SrNiPt [Imma] by r2SCAN meta-GGA → cell volume V 219.5 Å³, number of atoms in the cell 12, volume per atom 18.29 Å³
KYNb2O6 [I-42m] by LAK → unit cell volume 257.7 Å³, number of atoms in the cell 20
LuTaO4 (lutetium tantalate) [I-4m2] by DFT-LDA → volume of the conventional unit cell (Z = 2) 166.7 Å³
4H-copper by LDA+SOC → unit-cell volume (4 atoms) 43.59 Å³
Mg4ZnSe5 [R3m] by r2SCAN meta-GGA → unit-cell volume (hexagonal axes) 764.0 Å³, number of formula units Z 3
TlSr2MnCl8 [P2/m] by r2SCAN+U+rVV10 → conventional cell volume 356.6 Å³, number of atoms in the cell 12, volume per atom 29.72 Å³
Co5Ir [Cmmm] by r2SCAN meta-GGA → cell volume V (12 atoms) 139.6 Å³
LuScPd2 [Fm-3m] by r2SCAN meta-GGA → unit cell volume 302.9 Å³, number of formula units Z 4
HfZrRe2Si2 [P-62m] by DFT (PBE) → cell volume V 288.4 Å³, number of atoms in the cell 18
C8H8Cl2N4 [P-1] by r2SCAN+rVV10 → cell volume V 455.0 Å³, number of formula units Z 2
HfPd6Te [P4/mmm] by r2SCAN meta-GGA → conventional cell volume (Z = 1) 130.6 Å³
Ge(SO3)2 [P21/c] by r2SCAN meta-GGA → volume of the unit cell 234.7 Å³, number of formula units Z 2